## Mo₂TiSe₃Te₃ (space group Cm)
rev-vdW-DF2 results
formation energy: -0.56 eV per atom

## MnFe8Ni3 (space group Pmmm)
MS1 results
formation energy: -0.03 eV per atom

## Pd₃Te (space group I4̄)
r2SCAN results
formation energy: -0.24 eV per atom

## Co7Ge2 (space group Im-3m)
r2SCAN results
formation energy: 0.02 eV per atom

## Mn₂Pd₆Ag (space group C2/m)
r2SCAN results
formation energy: -0.30 eV per atom

## C₄H₄Cl₆Ga₂N₂ (space group P2₁/c)
r²SCAN+rVV10 results
formation energy: -0.66 eV per atom

## Pd3Pt2Cu6 (space group R-3m)
r2SCAN results
formation energy: -0.11 eV per atom

## HfTi₅Fe₄ (space group P4/mmm)
r2SCAN results
formation energy: -0.14 eV per atom

## L10-ordered MnGa
r²SCAN+rVV10 results
formation energy: -0.26 eV per atom

## C₁₂H₈O₂ (space group P2₁/c)
r²SCAN+rVV10 results
formation energy: -0.07 eV per atom

## PdV₂O₆ (space group C2/m)
PBEsol results
formation energy: -1.94 eV per atom

## Ni₅GeSb (space group P4/mmm)
r2SCAN results
formation energy: -0.15 eV per atom

## LiSc₃Pt₄ (space group P4/mmm)
r²SCAN+rVV10 results
formation energy: -1.17 eV per atom

## Y₂Pt₃AlSi₄ (space group P4̄m2)
r2SCAN results
formation energy: -1.07 eV per atom

## NpRh₃H (space group Pm3̄m)
r2SCAN results
formation energy: -0.50 eV per atom

## CdGeN₂ (space group I4̄2d)
PBEsol results
formation energy: -0.07 eV per atom

## LuNi₂B₂C (space group I4/mmm)
revPBE+D3 results
formation energy: -0.52 eV per atom

## Y₅AlBi₂ (space group Pbam)
r²SCAN+rVV10 results
formation energy: -0.68 eV per atom

## TiMo3S6Te2 (space group P3m1)
rVV10 results
formation energy: -0.80 eV per atom

## PbCN₂ (space group Pnma)
r²SCAN+rVV10 results
formation energy: 0.03 eV per atom

## W₄O₄(PO₄)₅ (space group Cc)
r²SCAN+U results
formation energy: -2.30 eV per atom

## CaPbZr₂O₆ (space group Imm2)
HSE06 results
remark: doubtful: two programs disagree under PBEsol
formation energy: -2.95 eV per atom

## Zr2Sn3S10 (space group P-3m1)
r²SCAN+D3(BJ) results
formation energy: -1.11 eV per atom

## HfIr₆Sn (space group Cmmm), chemically ordered, Cmmm
r2SCAN results
formation energy: -0.43 eV per atom